DFT results

PBEsol predicts that YCu2Sn (Fm-3m, cubic) has a Poisson's ratio (Hill average) of 0.327, a longitudinal speed of sound in a polycrystal of 4.364 km/s, a transverse speed of sound in a polycrystal of 2.213 km/s and an elastic Debye temperature of 284.6 K.
r2SCAN predicts that YFeCuGe2 (I-4m2, tetragonal) has a largest spin moment within a sphere of 2.47 μB.
r2SCAN+rVV10 predicts that I4/mmm In(101) on Imma Zn2SnO4(010) [spinel (110)] (remark: this method failed a lab check: work of separation) has a work of separation of 1.77 J/m².
r2SCAN gives BaSr2Ca9 (P4/mmm, tetragonal) a states at the Fermi level per eV per atom of its element (Ba 5d) of 1.23, a states at the Fermi level per eV per atom of its element (Sr 4d) of 0.95 and a states at the Fermi level per eV per atom of its element (Ca 3d) of 0.62.
r2SCAN predicts that the (010) surface of thortveitite (Sc2Si2O7) (C2/m, monoclinic) (outermost layer Sc, subsurface 2 O, from the bulk band edges) has a surface ionization energy of 6.57 eV.
r2SCAN and r2SCAN+rVV10 gives K5Te3 (I4/m, tetragonal) an electronic permittivity of 4.27, an ionic permittivity of 3.89, a refractive index of 2.07, a birefringence of 0.308, a reflectance below the gap of 0.121 and an electronic polarisability of 36.9 Å³ per formula unit.
HSE06 predicts that SrLuCo4Ge4 (Cmmm, orthorhombic) has a volume of 15.9 Å³/atom.
r2SCAN gives D022 NbAl3 (I4/mmm) (at 600 K) a median free path (heat carriers) of 17 nm, a median speed (heat carriers) of 3.9 km/s and a median lifetime (heat carriers) of 4.6 ps.